crystal & symmetry & system & method & remark & defect formation energy at mid-gap [eV] \\
\hline
tetragonal SrSnO$_{3}$ & I4/mcm & oxygen self-interstitial, Δμ at the growth limit of lowest defect ΔH$_{f}$ & r2SCAN with HSE06 band edges & further charges may be stable & 2.62 \\
cubic CsK$_{2}$Sb & - & barium replacing cesium, Δμ at the growth limit of lowest defect ΔH$_{f}$ & r2SCAN+rVV10 with HSE06 band edges & further charges may be stable & 0.78 \\
triclinic As$_{2}$Se$_{3}$ & P$\bar{1}$ & arsenic self-interstitial, Δμ at the growth limit of lowest defect ΔH$_{f}$ & r2SCAN+rVV10 with HSE06 band edges & - & 1.56 \\
monoclinic ordered CuAlSe$_{0.5}$S$_{1.5}$ & C2 & nitrogen replacing selenium, Δμ at the growth limit of lowest defect ΔH$_{f}$ & r2SCAN with HSE06 band edges & further charges may be stable & 1.45 \\
delafossite LaCuO$_{2}$ & - & magnesium replacing lanthanum, Δμ at the growth limit of lowest defect ΔH$_{f}$ & r2SCAN with HSE06 band edges & further charges may be stable & 1.45 \\
tetragonal Ti$_{2}$Pd$_{2}$AlSb & I$\bar{4}$2d & oxygen replacing antimony, Δμ at the growth limit of lowest defect ΔH$_{f}$ & r2SCAN with HSE06 band edges & further charges may be stable & 5.44 \\
tetragonal Ag$_{2}$CdO$_{4}$ & I4$_{1}$/a & indium replacing cadmium, host decomposition products as atomic reservoirs & r2SCAN with HSE06 band edges & further charges may be stable & -0.15 \\
pseudocubic Si3P4 & P-43m & P vacancy, in the growth that favours it most & r2SCAN with HSE06 band edges & - & 2.50 \\